BeCd2O3 [No. 36] was studied in HSE06 hybrid DFT, where its total magnetic moment per atom equals 0.00 μB per atom. Within r2SCAN meta-GGA, Zn2NiCa2P3 [No. 194] (remark: the magnetic order is undecided) is found to have a total magnetic moment per atom of 0.04 μB per atom. Within PBEsol+SOC, NiRhFe [No. 107] is found to have a total magnetic moment per atom of 1.08 μB per atom. ZnPd3Ni [No. 15] was studied in r2SCAN meta-GGA, where its total magnetic moment per atom equals 0.24 μB per atom. CoCrB [No. 62] was studied in r2SCAN meta-GGA, where its total magnetic moment per atom equals 0.00 μB per atom. MnK2Br2F2 [No. 139] was studied in r2SCAN+U, where its total magnetic moment per atom equals 0.00 μB per atom. CuGe2Sb2 [P4/mmm] was studied in r2SCAN+rVV10, where its total magnetic moment per atom equals 0.00 μB per atom. Within r2SCAN meta-GGA, Zn6FeSc2 [No. 12] is found to have a total magnetic moment per atom of 0.00 μB per atom.